{"compound": "Sc11Si10(101) surface", "space_group": "I4/mmm", "system": "Sc-terminated, with 2 Si beneath and, on the other side, terminated by 2 Sc, with 2 Si beneath", "method": "r2SCAN meta-GGA", "averaged surface energy E_surf [J m-2]": 1.43, "mean direction-averaged surface stress (tensile positive) [N/m]": 1.7}
{"compound": "Cs2VOF4·H2O", "space_group": "C2/c", "method": "r2SCAN+U", "energy separation between the spin-up and spin-down valence band maxima [eV]": 2.51, "opposite-spin conduction band edge above the CBM [eV]": 0.76}
{"compound": "Ba2SrPt2", "space_group": "C2/m", "method": "r2SCAN meta-GGA", "closest Pt–Pt contact distance [angstrom]": 2.92, "minimum Ba–Pt interatomic distance [angstrom]": 3.11, "minimum Sr–Pt interatomic distance [angstrom]": 3.18}
{"compound": "Ca2BaO3", "space_group": "P-3m1", "method": "r2SCAN meta-GGA", "phonon free energy at 50 K [meV/atom]": 44, "phonon free energy at 100 K [meV/atom]": 42, "phonon free energy at 200 K [meV/atom]": 29, "phonon free energy at 298 K [meV/atom]": 7, "phonon free energy at 600 K [meV/atom]": -102, "phonon free energy at 1000 K [meV/atom]": -304}
{"compound": "CeSr2Cs3O6", "space_group": "C2/m", "method": "r2SCAN meta-GGA", "calculated band gap of the insulating spin channel [eV]": 2.90}
{"compound": "gamma-TaON", "method": "r2SCAN+SOC", "VB spin splitting [meV]": 0.00, "k-linear spin-splitting coefficient of the valence band [eV Å]": 0.00, "CB spin splitting [meV]": 0.00, "spin-splitting coefficient α for conduction electrons [eV Å]": 0.00}
{"compound": "VTiAs(100) surface", "space_group": "P4/nmm", "system": "8.9 Å thin film", "method": "PBEsol+DMFT", "largest long-lived d-shell local moment in the paramagnetic state [Bohr magnetons]": 0.711, "instantaneous d-shell moment (maximum over sites) [Bohr magnetons]": 2.092, "mass enhancement factor": 1.373}
{"compound": "Al3Y2", "space_group": "Immm", "method": "r2SCAN meta-GGA", "bulk modulus K [GPa]": 74}
{"compound": "Ni2CaO4", "space_group": "C2/c", "method": "HSE06 hybrid DFT", "calculated band-gap energy [eV]": 2.4}
{"compound": "Pd2LaH3", "space_group": "Cc", "method": "r2SCAN meta-GGA", "energy above hull (E_hull) [meV/atom]": 54, "E_coh [eV/atom]": 3.72, "mass density [g/cc]": 7.43}
{"compound": "PtMg2Sr(001) surface", "space_group": "Cmcm", "system": "16.2 Å thin film", "method": "v2-sregTM", "electronic density of states near the Fermi level (within about 0.2 eV) [states/eV per atom]": 0.539}
{"compound": "Ni4MgLa2As3", "space_group": "P-4m2", "method": "r2SCAN meta-GGA", "size of the Mg NMR quadrupolar coupling CQ [MHz]": 2.30, "highest Mg NQR frequency [MHz]": 0.690}
{"compound": "Gd2SiO5", "space_group": "C2/c", "system": "absolute temperature 600 K", "method": "r2SCAN meta-GGA", "frequency below which phonons contribute 50% of κL [1/cm]": 46, "frequency below which phonons contribute 90% of κL [1/cm]": 202}
{"compound": "Be2Si2AsP3", "space_group": "C2", "method": "r2SCAN meta-GGA", "remark": "signs depend on the cell's orientation", "linear electrooptic coefficient r41 (electronic only) [pm/V]": -0.75, "linear electrooptic coefficient r52 (electronic only) [pm/V]": -0.74, "linear electrooptic coefficient r12 (electronic only) [pm/V]": 0.83, "linear electrooptic coefficient r61 (electronic only) [pm/V]": 0.84, "linear electrooptic coefficient r63 (electronic only) [pm/V]": -0.73, "linear electrooptic coefficient r43 (electronic only) [pm/V]": -0.75}
{"compound": "SnCu2SiO6", "space_group": "Pmm2", "system": "+2.25% [100]/[010] shear strain", "method": "DFT (PBEsol)", "remark": "not the ground state; doubtful: it relaxed to a cell whose proportions differ from the given one's by over 8%; without LO-TO splitting", "highest-frequency Γ mode without LO–TO splitting [1/cm]": 891}
{"compound": "vacancy-ordered double perovskite PdRb2I6", "method": "r2SCAN+rVV10", "B/G": 2.40, "longitudinal wave speed cL [km/s]": 2.27, "transverse acoustic velocity [km/s]": 1.18, "average acoustic velocity [km/s]": 1.32, "Debye characteristic temperature [K]": 116, "κL,min [W/(m K)]": 0.23}
{"compound": "WBa2O4", "space_group": "I4/mmm", "method": "SevenNet-l3i5 (machine-learned potential)", "remark": "doubtful: it relaxed to a cell whose proportions differ from the given one's by over 8%", "elastic tensor component C44 [GPa]": 33.71, "Hill-averaged Poisson ratio": 0.314, "longitudinal sound velocity vl (polycrystalline) [km/s]": 4.273, "polycrystalline shear wave velocity [km/s]": 2.225, "θD^el [K]": 286.7}
{"compound": "AuNbTiTa", "space_group": "P4mm", "method": "rSCAN", "electronic density of states near the Fermi level (within about 0.2 eV) [states/eV per atom]": 0.871, "mean magnitude of the group velocity on the Fermi surface [10⁵ m/s]": 3.661}
{"compound": "AuAgSe", "space_group": "Cmcm", "method": "r2SCAN meta-GGA", "minimum Au–Se interatomic distance [angstrom]": 2.45, "minimum Ag–Se interatomic distance [angstrom]": 2.70}
{"compound": "tetragonal MnIr(110) on hexagonal YCuO2(10-10)", "method": "r2SCAN+rVV10", "smallest cross-interface atomic separation [angstrom]": 1.93, "interface dipole potential [eV]": 1.06}
{"compound": "Mg3MoB8", "space_group": "P6/mmm", "method": "r2SCAN meta-GGA", "magnetic moment [μB per atom]": 0.0}
{"compound": "Rh2Ni2La3As4", "space_group": "P-3m1", "method": "r2SCAN meta-GGA", "absorption cross section per unit volume of a small sphere in water from 400 to 700 nm [μm²/μm³]": 18, "absorption cross section per unit volume of a small sphere in water from 700 to 1350 nm [μm²/μm³]": 7.5}
{"compound": "Ga2CuY2Ge", "space_group": "P-6m2", "method": "r2SCAN meta-GGA", "n(Ga 4p) per atom summed over filled states": 2.4, "occupied Ga 4p band centre relative to EF [eV]": -2.92, "n(Ge 4s) per atom summed over filled states": 1.4, "occupied Ge 4s band centre relative to EF [eV]": -8.85, "n(Ge 4p) per atom summed over filled states": 3.4, "occupied Ge 4p band centre relative to EF [eV]": -2.53}
{"compound": "TiBaF6", "space_group": "R-3m", "system": "gallium replacing titanium, Δμ at the growth limit of lowest defect ΔHf", "method": "r2SCAN with HSE06 band edges", "remark": "further charges may be stable", "defect formation enthalpy with the Fermi energy at midgap [eV]": -0.02}